At the r2SCAN+rVV10 level, amorphous Ti0.83Al0.17O1.915 (remark: a learned potential made the glass; this method failed its lab check; its conductivities tend to be low) shows an Allen–Feldman thermal conductivity κ_AF at 300 K of 1.26 W m⁻¹ K⁻¹ and a thermal diffusivity a (T = 300 K) of 0.477 mm²/s.

According to DFT-r2SCAN, orthorhombic SiO2 in C222 (remark: signs depend on the cell's orientation) has a piezoelectric tensor component e14 of 0.00 C m⁻², a piezoelectric tensor component e25 of -0.02 C m⁻² and a piezoelectric tensor component e36 of 0.00 C m⁻².

According to DFT-r2SCAN, rhombohedral Ac3CmZr4O14 in R-3m has an E_above_hull of 2 meV/atom, a cohesive energy of 7.24 eV/atom, a crystal density of 7.72 g/cm³, a M_tot of 7 μB per formula unit and a DFT+SOC formation energy of -3.737 eV/atom.

According to DFT-r2SCAN, orthorhombic PtAs2 in Pnnm has a width of the energy range where the principal components of Re ε differ in sign of 0.00 eV and an interband ε_2 averaged over 800–2500 nm of 5.4.

According to DFT-r2SCAN, orthorhombic Y2ScIrGa3Ge2 in Amm2 has a 4d orbital population per Y atom (occupied states) of 2.2, a band center ε_4d − E_F of occupied Y states of -3.08 eV, a 3d orbital population per Sc atom (occupied states) of 1.8, a band center ε_3d − E_F of occupied Sc states of -2.40 eV, a 5d orbital population per Ir atom (occupied states) of 8.0 and a band center ε_5d − E_F of occupied Ir states of -3.30 eV.

At the r2SCAN+rVV10 level, rhombohedral Tl3La3HfS8 in R-3m shows an E_above_hull of 63 meV/atom, a cohesive energy of 5.13 eV/atom, a crystal density of 5.55 g/cm³ and a DFT+SOC formation energy of -1.696 eV/atom.

At the DFT-r2SCAN level, monoclinic K2NaHgF6 in P2_1/c shows a 3p orbital population per K atom (occupied states) of 6.0, an occupied K 3p band center relative to the valence band maximum of -10.56 eV, a 5d orbital population per Hg atom (occupied states) of 9.5, an occupied Hg 5d band center relative to the valence band maximum of -5.14 eV, a 2p orbital population per F atom (occupied states) of 5.7 and an occupied F 2p band center relative to the valence band maximum of -2.17 eV.

According to DFT-r2SCAN, SrAu4ZnAl2 in R-3m has an electronic density of states at the Fermi level N(E_F) of 0.32 per eV per atom.

At the DFT-HSE06 level, a nearest-neighbor N_O–Zr_Al pair in α-Al2O3 in R-3c shows a defect magnetic moment μ in the q = +2 state of 0 Bohr magnetons, a defect magnetic moment μ in the q = +1 state of 1 Bohr magnetons, a defect magnetic moment μ in the q = 0 state of 0 Bohr magnetons, a defect magnetic moment μ in the q = -1 state of 1 Bohr magnetons and a defect magnetic moment μ in the q = -2 state of 0 Bohr magnetons.

According to r2SCAN+rVV10, triclinic PuHCl4 in P-1 has a spontaneous magnetization of 0.41 T.

At the DFT-r2SCAN level, orthorhombic Mg6Cu2Ag in Immm shows a width of the energy range where the principal components of Re ε differ in sign of 0.00 eV and an interband ε_2 averaged over 800–2500 nm of 74.

At the DFT-r2SCAN level, the 193Ir Mössbauer spectrum of Ca2NiIrSn4 in Amm2 shows a δ_IS (Ir, rel. to Ir metal) of -0.35 mm/s.